DFT results

| formula | symmetry | theory | result |
|---|---|---|---|
| ordered Sn2Te2Se0.5S0.5 | P2/m | rVV10 | unit cell volume 306.1 Å³; number of atoms in the cell 10 |
| Ag2P2Te3S3 | Cm | PBE | unit cell volume 573.2 Å³; number of formula units Z 2 |
| β-quartz GeO2 | P6222 | PBEsol | unit cell volume (9 atoms) 148.0 Å³ |
| α-PbO2-type SiO2 | - | SevenNet-0+D3(BJ) (machine-learned potential) | unit cell volume (12 atoms) 93.11 Å³ |